Calculated properties

Calculations on GeSiO4 [Cmmm] with MACE-MPA-0 (machine-learned potential) yield a unit cell volume of 106.4 Å³ and a number of formula units Z of 2.

Calculations on KScO2 [I-42d] with DFT-r2SCAN yield a unit cell volume of 283.0 Å³ and a number of formula units Z of 4.